DFT results

α-BaCu2S2
functional: DFT-r2SCAN
root-mean-square displacement of sulfur atoms along a at 298 K: 0.095 Å
rms displacement u_rms of S along [010] at T = 298 K: 0.087 Å
S c-axis RMS displacement at 298 K: 0.085 Å

TiCr2AlC2 in P63/mmc
functional: DFT-r2SCAN
C c-axis RMS displacement at 298 K: 0.062 Å
rms displacement of C perpendicular to c at 298 K: 0.058 Å

CsAgNpS3 in Cmcm
functional: r2SCAN+rVV10
root-mean-square displacement of neptunium atoms along a at 298 K: 0.074 Å
rms displacement u_rms of Np along [010] at T = 298 K: 0.102 Å
Np c-axis RMS displacement at 298 K: 0.073 Å
root-mean-square displacement of sulfur atoms along a at 298 K: 0.099 Å
rms displacement u_rms of S along [010] at T = 298 K: 0.109 Å
S c-axis RMS displacement at 298 K: 0.095 Å

MgHgTe2 in R3m
functional: r2SCAN+rVV10
Mg c-axis RMS displacement at 298 K: 0.153 Å
rms displacement of Mg perpendicular to c at 298 K: 0.154 Å
Hg c-axis RMS displacement at 298 K: 0.196 Å
rms displacement of Hg perpendicular to c at 298 K: 0.201 Å
Te c-axis RMS displacement at 298 K: 0.145 Å
rms displacement of Te perpendicular to c at 298 K: 0.150 Å

CuZn(SO4)2 in P21/c
functional: DFT-r2SCAN
root-mean-square displacement of sulfur atoms along a at 298 K: 0.075 Å
rms displacement u_rms of S along [010] at T = 298 K: 0.070 Å
S c-axis RMS displacement at 298 K: 0.074 Å
root-mean-square displacement of oxygen atoms along a at 298 K: 0.104 Å
rms displacement u_rms of O along [010] at T = 298 K: 0.101 Å
O c-axis RMS displacement at 298 K: 0.096 Å

defect chalcopyrite ZnIn2Se4
functional: r2SCAN+rVV10
Zn c-axis RMS displacement at 298 K: 0.124 Å
rms displacement of Zn perpendicular to c at 298 K: 0.120 Å
In c-axis RMS displacement at 298 K: 0.111 Å
rms displacement of In perpendicular to c at 298 K: 0.115 Å
Se c-axis RMS displacement at 298 K: 0.111 Å
rms displacement of Se perpendicular to c at 298 K: 0.110 Å

TbBi2O4I in P4/mmm
functional: DFT-r2SCAN
Tb c-axis RMS displacement at 298 K: 0.089 Å
rms displacement of Tb perpendicular to c at 298 K: 0.070 Å
Bi c-axis RMS displacement at 298 K: 0.078 Å
rms displacement of Bi perpendicular to c at 298 K: 0.075 Å
O c-axis RMS displacement at 298 K: 0.095 Å
rms displacement of O perpendicular to c at 298 K: 0.080 Å

Hg2P3Cl in C2/c
functional: DFT-r2SCAN
root-mean-square displacement of mercury atoms along a at 298 K: 0.121 Å
rms displacement u_rms of Hg along [010] at T = 298 K: 0.118 Å
Hg c-axis RMS displacement at 298 K: 0.142 Å
root-mean-square displacement of phosphorus atoms along a at 298 K: 0.095 Å
rms displacement u_rms of P along [010] at T = 298 K: 0.096 Å
P c-axis RMS displacement at 298 K: 0.092 Å